formula; space group; system; method; relative change in the (001) interplanar spacing [%]
CrWZr10; P-1; -0.8% biaxial strain in the (001) plane; r2SCAN; 0.802
KAlSiO4; I-4; -0.5% biaxial strain in the (001) plane; HSE06; 0.417
Al3Cu7Ru2; I-4m2; +3% biaxial strain in the (001) plane; r2SCAN; -5.120